formula	symmetry	system	method	result
monoclinic GaAlO3	C2/m	Cr on Ga's site	hybrid DFT (HSE06)	zero phonon line (electron capture at charge +1) 2.75 eV; relaxation energy (electron capture at charge +1) 1.54 eV; mean phonon energy (electron capture at charge +1) 94 meV; lower bound on the Huang Rhys factor (electron capture at charge +1) 16.3; classical barrier to nonradiative capture (electron capture at charge +1) 0.24 eV; emission peak if radiative (electron capture at charge +1) 1.21 eV
MnFe<sub>4</sub>B<sub>2</sub>P	I4/mcm	-	DFT (r2SCAN)	states at the Fermi level 0.58 per eV per atom
V2Si2O7	P-1	-	r2SCAN+U	distance to the next valence band of its spin 0.17 eV
Ba<sub>2</sub>DySbO<sub>6</sub>	Fm-3m	point defect Zr<sub>Dy</sub>, growth conditions most conducive to defect formation	r2SCAN with HSE06 band edges	formation energy with Fermi level in mid gap -0.29 eV
molybdenum technetium phosphide (MoTc<sub>2</sub>P<sub>12</sub>)	C2/c	-	hybrid DFT (HSE06)	computed band gap 0.48 eV
Ca2BrClF2	P4mm	at 300 K	r2SCAN+rVV10	frequency below which heat is carried in 100 nm grains (50%) 86 cm-1; frequency below which heat is carried in 100 nm grains (90%) 259 cm-1
Ca<sub>2</sub>Si(100) on TiO<sub>2</sub>(100) (P4<sub>2</sub>/mnm)	-	-	r2SCAN+rVV10	work of separation 1.38 J/m²; shortest distance across 2.27 Å; interface dipole -2.88 eV
filled skutterudite BaPt<sub>4</sub>Ge<sub>12</sub>	-	point defect V<sub>Ba</sub><sup>0</sup>, Ba-rich chemical potentials	DFT (r2SCAN)	unrelaxed formation energy 4.66 eV; change of net moment 0.0 μB